compound  space group  system  method  remark  result
PtSiTi  F-43m, No. 216  at 12 GPa  PBEsol+DMFT  -  long-time d-shell moment in the paramagnet (maximum over sites) 0.000 Bohr magnetons; largest instantaneous d-shell moment m_inst 1.577 Bohr magnetons
Cd2CsRbSb2  P4mm, No. 99  -  r2SCAN+rVV10  -  ΔHf -0.5 eV atom⁻¹
AgCrKO4  P2_1/m, No. 11  -  r2SCAN shifted to the HSE06 gap  -  RI at 589 nm (close to the ab-plane normal) 1.98; RI at 589 nm (along b) 2.15; RI at 589 nm (vibration direction 9° from a) 2.20
Cr4Si7Zr4  I4/mmm, No. 139  -  r²SCAN  -  K0 135 GPa
TiTaMo4  Cmmm  (010) surface, 4.8 Å film  r2SCAN+SOC  doubtful  DOS near EF (about ±0.2 eV) 1.786 states/eV per atom
thallium(0001) on top of berlinite-structured gallium phosphate (01−12)  -  -  r2SCAN+rVV10  -  separation between the metal and substrate slabs 1.37 Å
LiBeBO3  P-1  holes  r2SCAN + spin-orbit coupling  The holes are so heavy that they may hop rather than move in bands, which the calculation assumes  maximum S²σ/τ at 300 K 19 ×10¹⁰ W/(m K² s); maximum S²σ/τ at 600 K 22 ×10¹⁰ W/(m K² s); maximum S²σ/τ at 900 K 21 ×10¹⁰ W/(m K² s)
AlAs  P4_2/mnm, No. 136  -  r2SCAN + spin-orbit coupling  -  spin splitting of the valence band 0.00 meV; valence-band spin-splitting constant 0.00 eV Å; conduction-band spin splitting Δc 0.00 meV; spin-splitting coefficient αCB 0.00 eV Å